Task: estimate the r2SCAN+rVV10 result for trigonal Cr1 Ni2 Te3 [P3m1, #156].
Answer: interlayer slip barrier per unit area 2.42 meV/Å^2 and interlayer slip barrier (harder-to-shear interface if there are two) 2.42 meV/Å^2

Task: estimate the r2SCAN+D4 result for TeSe2 [R-3m].
Answer: interlayer slip barrier per unit area 2.19 meV/Å^2 and interlayer slip barrier (harder-to-shear interface if there are two) 2.19 meV/Å^2